When AlB2-type PuB2 is calculated with LDA (VWN) (remark: not the ground state), the total spin moment is 3.81 μB per formula unit.
We ran r2SCAN on SrAgScTeO6 [Pc] and found that its total magnetic moment per formula unit is 0.00 μB.
We ran r²SCAN+U on tetragonal Sr2FeOsO6 and found that its net magnetic moment is 0.00 μB per formula unit.
When Ag4Zn7In4GeTe16 [I-4] is calculated with HSEsol, the total spin moment per formula unit is 0.00 μB.
We ran r2SCAN on C15 TiCo2 [Fd-3m] (remark: doubtful) and found that its magnetic moment is 2.02 μB/formula unit.
We ran LDA (VWN) on HfZr2MoO8 [P-4m2] (remark: another spin order may be lower) and found that its magnetic moment is 1.94 μB per formula unit.
We ran r2SCAN on YTh [P4/mmm] and found that its magnetic moment is 0.00 μB/formula unit.
When chalcopyrite BeSiAs2 [I-42d] is calculated with PBE, the total spin moment per formula unit is 0.00 μB.
When BaVO2 [R-3m] is calculated with PBEsol (remark: not the ground state), the magnetic moment is 2.23 μB/formula unit.
We ran r2SCAN on HfFe4P2 [P42/mnm] and found that its net moment is 9.20 μB/formula unit.
We ran PBE on CeMg2Si2-type BaPd2As2 and found that its total spin moment per formula unit is 0.00 μB.
We ran LDA on LaFe2Ge [P6_3/mmc] (remark: another spin order may be lower) and found that its net magnetic moment is 2.21 μB per formula unit.